Within r²SCAN+U, CaNiF₅ [C2/m] is found to have a ρ of 2.94 g/cm^3 and an energy above the lowest-energy combination of other phases of 71 meV per atom.
NiCoF6 [R-3] was studied in r²SCAN+U, where its ρ equals 4.39 g/cm^3.
Experiment gives MnO2 (pyrolusite, P42/mnm) a density of 5 g/cm³. MnO2 [P42/m] was studied in r²SCAN+U, where its ρ equals 3.46 g/cm^3 and its energy above the lowest-energy combination of other phases equals 27 meV per atom.
Mg₄Os₂Be [I4/mmm] was studied in r²SCAN+rVV10, where its ρ equals 6.25 g/cm^3, its cohesive energy of the solid equals 3.69 eV atom⁻¹ and its density of states at the Fermi energy equals 0.537 per eV per atom.
KRhZn₄ [P4/mmm] was studied in DFT-r2SCAN, where its ρ equals 4.82 g/cm^3, its cohesive energy of the solid equals 2.02 eV atom⁻¹ and its density of states at the Fermi energy equals 0.37 per eV per atom.
Within optB86b-vdW, LuOCl [R-3m] is found to have a ρ of 6.85 g/cm^3.
Measurements on SrSi2 (cubic, P4332) find a density of 3.35 g/cm³. SrSi₂ [R-3m] was studied in DFT-PBEsol, where its ρ equals 3.282 g/cm^3, its nearest-neighbor distance averaged over all atoms equals 2.696 Å, its lattice parameter a equals 3.891 Å, its cell parameter along the c axis equals 16.65 Å and its ⟨d_NN⟩ (Sr site, 8-fold coordination) equals 3.225 Å.
Within r²SCAN+rVV10, Ba₆N₂Te₃ [R-3c] is found to have a ρ of 5.52 g/cm^3 and a cohesive energy of the solid of 4.29 eV atom⁻¹.
Within DFT-r2SCAN, GdNiB₄ [Cmmm] is found to have a ρ of 7.33 g/cm^3, an energy above the lowest-energy combination of other phases of 87 meV per atom, a cohesive energy of the solid of 6.10 eV atom⁻¹ and a density of states at the Fermi energy of 0.31 per eV per atom.
Within r²SCAN+U, CsNiF4 [Pmma] is found to have a ρ of 4.80 g/cm^3 and an energy above the lowest-energy combination of other phases of 57 meV per atom.
CaY₂ThTe₆ [Fdd2] was studied in r²SCAN+rVV10, where its ρ equals 5.61 g/cm^3, its energy above the lowest-energy combination of other phases equals 42 meV per atom and its cohesive energy of the solid equals 4.84 eV atom⁻¹.
CuVF₈ [P-1] was studied in r²SCAN+U, where its ρ equals 3.34 g/cm^3 and its energy above the lowest-energy combination of other phases equals 11 meV per atom.